[r²SCAN+U] CaV0.5Rh0.5O3 in Pnma, orthorhombic, random solid solution: volume = 11.0 Å³/atom
[r²SCAN+rVV10] CaLa2N in P-3m1: number of electrons in occupied 5d states per La atom = 1.9, La 5d-band center vs. E_F (occupied states) = -1.81 eV, number of electrons in occupied 4f states per La atom = 0.2, La 4f-band center vs. E_F (occupied states) = -2.02 eV, number of electrons in occupied 2p states per N atom = 3.9, N 2p-band center vs. E_F (occupied states) = -3.30 eV
[DFT-r2SCAN] ScAuS2 in R3m, rhombohedral: avg. Bader charge (Au) = 0.23 e, avg. Bader charge (Sc) = 1.84 e, avg. Bader charge (S) = -1.04 e
[SevenNet-l3i5 (machine-learned potential)] Bi2MgO4 in C2/m, monoclinic, P = 4.5 GPa: volume = 13.6 Å³/atom
[DFT-r2SCAN] wurtzite magnesium sulfide: electric field gradient (EFG) V_zz at magnesium nuclei = 0.147 ×10²¹ V/m², EFG asymmetry parameter η at the Mg site = 0.00, Mg quadrupolar coupling magnitude = 0.707 MHz, highest ν_NQR(Mg) = 0.212 MHz, electric field gradient (EFG) V_zz at sulfur nuclei = -0.154 ×10²¹ V/m², EFG asymmetry parameter η at the S site = 0.00
[r²SCAN+rVV10] Ba2RuRhSi2 in P-4m2: bulk modulus K = 33 GPa
[r²SCAN+rVV10] Sb(HF2)F4 in C2/m: avg. Bader charge (Sb) = 3.39 e, avg. Bader charge (H) = 0.76 e, avg. Bader charge (F) = -0.69 e
[DFT-PBEsol] ordered Mg0.5Hg0.5O in R-3m, rhombohedral: formation energy from the elements = -1.60 eV atom⁻¹
[DFT-HSE06] HfNi2Ge2 in I4/mmm, tetragonal: D(E) averaged from about 0.2 eV below to about 0.2 eV above E_F = 0.335 states/eV per atom
[DFT-r2SCAN] GaZn2Pt4Ti in P4/mmm, tetragonal: bandgap calculated with spin–orbit coupling (SOC) = 0.00 eV
[r²SCAN+rVV10] Tl2SiSe3 in P-1, triclinic: shortest Si–Se distance = 2.23 Å, shortest Tl–Se distance = 3.07 Å
[HSE06 with spin-orbit coupling where it matters, at 300 K] In5P3S3 in Cm, monoclinic: electron density-of-states effective mass (HSE06) = 0.16 m0
[DFT-r2SCAN] Ru3MoGe2 in P4/mmm, tetragonal: calculated VBM–CBM gap = 0.00 eV
[DFT-r2SCAN] In5Zn3Ba2 in Ibam, orthorhombic: total magnetic moment per atom = 0.00 Bohr magnetons per atom
[DFT-r2SCAN] LaCr2P2 in I4/mmm: largest sphere-integrated spin magnetic moment = 2.79 μ_B
[r²SCAN, with independent particles] Pd5GeSb in P4/mmm: optical constant k of the film at 365 nm = 2.36, index of refraction of the film at 365 nm = 1.91
[r²SCAN+SOC] HfCa2S4 in Cmmm, orthorhombic, hole transport: Seebeck coefficient α for a doping density of 1e+18/cm³ at 300 K = 480 μV/K, Seebeck coefficient α for a doping density of 1e+19/cm³ at 300 K = 288 μV/K, Seebeck coefficient α for a doping density of 1e+20/cm³ at 300 K = 145 μV/K, Seebeck coefficient α for a doping density of 1e+21/cm³ at 300 K = 92 μV/K
[DFT-r2SCAN] CaAuIn5 in P4/mmm: bulk modulus K = 53 GPa
[DFT-r2SCAN] Au4Mg4Y3 in Immm, orthorhombic: L* (CIELAB colour) = 84, color coordinate a* = -3, CIELAB yellow-blue coordinate b* = 3, C* (CIELAB color) = 4
[r²SCAN+rVV10 and r²SCAN] Bi4As2S3 in P-3m1, trigonal: stabilisation energy of the electron polaron = 9.3 meV, polaron mass for electrons = 0.15 m0, mean LO phonon frequency ω_LO = 19 meV
[DFT-r2SCAN] KGaCr2O8 in C2/m: r2SCAN-calculated gap in the absence of spin-orbit effects = 2.63 eV
[HSE06 with spin-orbit coupling where it matters, over all directions] Sn2Sr3O7 in Cmc21, orthorhombic, carriers: electrons: electron effective mass m* = 0.40 m0
[r²SCAN+rVV10] C18H10O3S3 in P-1, triclinic: VB1–VB2 splitting = 0.10 eV
[DFT-r2SCAN] CuGeON in Pmc21, orthorhombic: total magnetic moment per atom = 0.00 Bohr magnetons per atom